First-principles data

| formula | space group | system | method | result |
|---|---|---|---|---|
| GaPt₃Y₄ | Pmm2 | +2% biaxial strain parallel to (001) | HSE06 | mean density of states in a window of roughly ±0.2 eV centred on EF 0.531 states/eV per atom; E_strained − E_unstrained 7.076 meV atom⁻¹; average in-plane stress (σxx + σyy)/2 (tensile > 0) 2.258 GPa |
| NiSr₂H₅ (100) | I4mm | t_film = 10.3 Å | SOGGA | mean density of states in a window of roughly ±0.2 eV centred on EF 0.335 states/eV per atom |
| Pb₂RhHf₆ | P-62m | uniaxial strain ε = +1% along [0001] | PBEsol | mean density of states in a window of roughly ±0.2 eV centred on EF 0.841 states/eV per atom; uniaxial stress σ (positive in tension) 0.806 GPa |
| Au₂NiMg₄ (10-10) | R-3m | t_film = 6.4 Å | HSE06 | mean density of states in a window of roughly ±0.2 eV centred on EF 0.341 states/eV per atom |